Calculated properties

VN (100)/Ge$_2$Sb$_2$Te$_5$ (0001) | r2SCAN+rVV10 (remark: this method failed a lab check: work of separation) | interface separation energy: 0.51 J/m2
CsRb4P4 (C2/m) | r2SCAN+rVV10 | E above hull: 0.0 meV/atom | cohesive energy: 2.57 eV/atom | calculated density: 3.55 g/cm³
InGaAlSb3 (Imm2), Mg on Ga's site, in the growth that favours it most | r2SCAN+rVV10 with HSE06 band edges | energy of formation for net charge 0 with the electron chemical potential at the VBM: 0.70 eV | energy of formation for net charge -1 with the electron chemical potential at the VBM: 0.72 eV
hcp Ta | WC (remark: doubtful: it includes the strain energy of another functional's geometry) | total energy with respect to the Cccm structure: 180.9 meV/atom
Al2 Ca1 O4 (P6$_3$) | DFT (r2SCAN) | high-frequency dielectric constant: 2.77 | ionic dielectric constant: 6.18 | refractive index n: 1.67 | optical anisotropy Δn: 0.015 | sub-bandgap reflectance: 0.062 | clamped-ion polarisability: 7.93 Å³ per formula unit [experiment: Al2 Ca1 O4 (P21/c): refractive index 1.643 (at 589 nm, single value), size of the birefringence 0.02 (single crystal, at 589 nm)]
F2 H1 Na1 (Pnnm) | DFT (r2SCAN) | electron effective mass for density of states calculations: 0.60 m0 | N$_C$ (300 K): 1.2e+19 per cm³ | energy separation between the two lowest conduction bands: 4.51 eV | hole effective mass: 13 m0 | density-of-states mass m$_d$* for holes: 30 m0 | valence band effective density of states N$_v$ at 300 K: 4.1e+21 per cm³
InSe on PbI2 | r2SCAN+rVV10 | binding energy between the layers: 9.50 meV/Å² | d$_{int}$: 3.64 Å | potential step due to the interface dipole: 0.0618 eV
As1 Mo2 Si1 (P-6m2), (11-21) surface | DFT (PBEsol) | surface energy per unit area: 2.39 J/m2